DFT results

crystal; space group; functional; remark; total spin moment [μB/formula unit]
ZnScO (zinc scandium oxide); P3, trigonal; r2SCAN meta-GGA; the magnetic order is undecided; 0.05
CoCu2Al3; P3m1; HSE06 hybrid DFT; another spin order may be lower; 1.60
CaGeP; P21/m; r2SCAN meta-GGA; -; 0.00
Sc3Pt3BeSi2; P-62m; r2SCAN meta-GGA; -; 0.00
CoF4 (cobalt(IV) fluoride); R-3, rhombohedral; r²SCAN+U; -; 0.00
CuAuTa2Se5 (copper gold tantalum selenide); Cmcm, orthorhombic; r²SCAN+rVV10; -; 0.00
LiNbTe2 (lithium niobium telluride); P21/m, monoclinic; r2SCAN meta-GGA; -; 0.00
MnVO4; Cmcm; r2SCAN meta-GGA; -; 0.00
intermetallic Ti2TaTl; P4/mmm, tetragonal; r2SCAN meta-GGA; -; 0.00
NdPtSb (neodymium platinum antimonide); P63mc, hexagonal; DFT (PBEsol); 4f moments left out; 0.00
Cu2FeGaTe4; I-42m; r²SCAN+rVV10; -; 0.00
KNiTe3 (potassium nickel telluride); P63/mmc, hexagonal; r²SCAN+rVV10; -; 0.00